crystal	symmetry	theory	incompressibility [GPa]
Al2SiTe	I-42d	r2SCAN+rVV10	60
Ti3ZnB4	Pmmm	r2SCAN	201